Simulation summary

| Formula | Space group | System | Theory | Remark | Room-temperature resistivity [uOhm cm] | experiment |
|---|---|---|---|---|---|---|
| TaRh2Cu | P4/mmm | - | r²SCAN | - | 9.2 | - |
| BaCu₂As₂ | I4/mmm, tetragonal | - | r²SCAN | - | 50.0 | - |
| Co₂TiSi₂ | I4/mmm, tetragonal | - | r²SCAN | - | 16.4 | - |
| Nb4WCN4 | P-6m2 | - | r²SCAN | - | 40.8 | - |
| BaRhSnGe2 | I4mm | - | r²SCAN | - | 24.6 | - |
| EuRh₂ | Fd3̄m, cubic | - | PBEsol | - | 26.0 | - |
| TbCoIn₅ | P4/mmm, tetragonal | - | r²SCAN | - | 13.0 | - |
| La6As2P3Se | C2/m | - | r²SCAN | - | 28.0 | - |
| Pd₇P₃ | R3̄, rhombohedral | - | PBEsol | - | 69.0 | - |
| SrCu3As2 | C2/m | - | r²SCAN | - | 46.1 | - |
| LaRu₂AsP | I4mm, tetragonal | - | r²SCAN | - | 56.3 | - |
| RhZn | Pm3̄m, cubic | keeping the RhAl lattice | PBEsol | - | 5.1 | - |
| SrPtGe₃ | I4mm, tetragonal | - | PBEsol + spin-orbit coupling | - | 22.0 | - |
| CaTaGe | P4/nmm | - | PBEsol | - | 35.2 | - |
| Rh₃Zn | Pmmm, orthorhombic | - | r²SCAN | - | 16.9 | - |
| Sc₃RhAl₃Si₂ | P6̄2m, hexagonal | - | r²SCAN | - | 41.0 | - |
| NbVP | Pnma, orthorhombic | - | r²SCAN | - | 37.0 | - |
| TiCo₂Al₃ | P4/mmm, tetragonal | - | PBEsol | - | 14.1 | - |
| MgHfAgB₃ | P3̄m1, trigonal | - | r²SCAN | - | 11.4 | - |
| RuCu₂ | Immm, orthorhombic | - | PBEsol | - | 11.7 | - |
| trigonal Ti₂C | R3̄m, rhombohedral | - | PBEsol | - | 24.0 | - |
| Ca₂CuNiGe₂ | P4̄m2, tetragonal | - | PBEsol | - | 27.6 | - |
| Y2VIr3 | R-3m | - | r²SCAN | - | 17.0 | - |
| ScHfIrAg | F4̄3m, cubic | - | r²SCAN | - | 46.0 | - |
| ThRh₂ | P6₃/mmc, hexagonal | - | r²SCAN | - | 50.0 | - |
| Ti₂Mo₂N₃ | I4/mmm, tetragonal | - | PBEsol | - | 19.2 | - |
| La2ZnSi | Amm2 | on the lattice of La2AlSi | r²SCAN | doubtful | 137.6 | - |
| CaF2-type CoSi₂ | - | - | r²SCAN | - | 9.0 | resistivity = 15 μΩ cm (single crystal, 298 K, high residual resistivity from defects) |
| Ir₂Si | Pnma, orthorhombic | - | PBEsol + spin-orbit coupling | - | 66.0 | - |
| PdCu₆Zn | P4/mmm, tetragonal | - | r²SCAN | - | 3.8 | - |
| SnCu | Cmcm, orthorhombic | - | r²SCAN | - | 8.2 | - |